DFT-PBEsol predicts that tetragonal GaAl₂NAs₂ (I4̄m2) has a lowest optical phonon frequency at Γ (imaginary shown as negative) of 71.50 1/cm.
DFT-r2SCAN gives rhombohedral RuAl₆ (R3̄) a lowest optical phonon frequency at Γ (imaginary shown as negative) of 148.4 1/cm.
DFT-r2SCAN gives trigonal TiWC (P3m1) (at 2.5 GPa) a lowest optical phonon frequency at Γ (imaginary shown as negative) of 182.2 1/cm.
DFT-PBEsol predicts that cubic MgS₂ (Pa3̄) has a lowest optical phonon frequency at Γ (imaginary shown as negative) of 113.4 1/cm, a direction-averaged lattice contribution to the thermal conductivity at room temperature of 9.984 W/m-K and a lattice thermal conductivity (κxx + κyy + κzz)/3 at room temperature with one isotope per element of 10.19 W/m-K.